Within r2SCAN, Zr2NiP (P21/m) is found to have a u_rms(Zr) along a at 298 K of 0.062 angstrom, a Zr rms displacement from equilibrium along b, ⟨u_b²⟩^(1/2), at 298 K of 0.066 angstrom, a Zr c-axis RMS displacement at 298 K of 0.064 angstrom, a u_rms(Ni) along a at 298 K of 0.072 angstrom, a Ni rms displacement from equilibrium along b, ⟨u_b²⟩^(1/2), at 298 K of 0.066 angstrom and a Ni c-axis RMS displacement at 298 K of 0.075 angstrom. Within r2SCAN+rVV10, Cd₃MgTe₄ (Amm2) is found to have a u_rms(Mg) along a at 298 K of 0.144 angstrom, a Mg rms displacement from equilibrium along b, ⟨u_b²⟩^(1/2), at 298 K of 0.149 angstrom, a Mg c-axis RMS displacement at 298 K of 0.146 angstrom, a u_rms(Cd) along a at 298 K of 0.154 angstrom, a Cd rms displacement from equilibrium along b, ⟨u_b²⟩^(1/2), at 298 K of 0.158 angstrom and a Cd c-axis RMS displacement at 298 K of 0.157 angstrom. GaLa₅Se₈ (I4̄) was studied in r2SCAN+rVV10, where its La c-axis RMS displacement at 298 K equals 0.090 angstrom, its square root of the mean-square displacement (MSD) of La along an axis normal to c at 298 K equals 0.092 angstrom, its Ga c-axis RMS displacement at 298 K equals 0.213 angstrom, its square root of the mean-square displacement (MSD) of Ga along an axis normal to c at 298 K equals 0.177 angstrom, its Se c-axis RMS displacement at 298 K equals 0.094 angstrom and its square root of the mean-square displacement (MSD) of Se along an axis normal to c at 298 K equals 0.099 angstrom. Within r2SCAN+U, Rb2MnO4 (Pnma) is found to have a u_rms(Rb) along a at 298 K of 0.134 angstrom, a Rb rms displacement from equilibrium along b, ⟨u_b²⟩^(1/2), at 298 K of 0.142 angstrom, a Rb c-axis RMS displacement at 298 K of 0.145 angstrom, a u_rms(Mn) along a at 298 K of 0.109 angstrom, a Mn rms displacement from equilibrium along b, ⟨u_b²⟩^(1/2), at 298 K of 0.114 angstrom and a Mn c-axis RMS displacement at 298 K of 0.112 angstrom. CsMnP (P4/nmm) was studied in r2SCAN+rVV10, where its Cs c-axis RMS displacement at 298 K equals 0.116 angstrom, its square root of the mean-square displacement (MSD) of Cs along an axis normal to c at 298 K equals 0.127 angstrom, its Mn c-axis RMS displacement at 298 K equals 0.108 angstrom, its square root of the mean-square displacement (MSD) of Mn along an axis normal to c at 298 K equals 0.090 angstrom, its P c-axis RMS displacement at 298 K equals 0.111 angstrom and its square root of the mean-square displacement (MSD) of P along an axis normal to c at 298 K equals 0.091 angstrom. barium chloride hydroxide (Pnma) was studied in r2SCAN, where its u_rms(H) along a at 298 K equals 0.131 angstrom, its H rms displacement from equilibrium along b, ⟨u_b²⟩^(1/2), at 298 K equals 0.199 angstrom, its H c-axis RMS displacement at 298 K equals 0.206 angstrom, its u_rms(Cl) along a at 298 K equals 0.123 angstrom, its Cl rms displacement from equilibrium along b, ⟨u_b²⟩^(1/2), at 298 K equals 0.134 angstrom and its Cl c-axis RMS displacement at 298 K equals 0.137 angstrom. Within r2SCAN, D019 Rh₃Mo is found to have a Mo c-axis RMS displacement at 298 K of 0.054 angstrom, a square root of the mean-square displacement (MSD) of Mo along an axis normal to c at 298 K of 0.054 angstrom, a Rh c-axis RMS displacement at 298 K of 0.057 angstrom and a square root of the mean-square displacement (MSD) of Rh along an axis normal to c at 298 K of 0.055 angstrom. Within r2SCAN, BaCu₄TiO₁₇P₄ (P42₁2) is found to have a P c-axis RMS displacement at 298 K of 0.078 angstrom, a square root of the mean-square displacement (MSD) of P along an axis normal to c at 298 K of 0.068 angstrom, an O c-axis RMS displacement at 298 K of 0.099 angstrom and a square root of the mean-square displacement (MSD) of O along an axis normal to c at 298 K of 0.095 angstrom.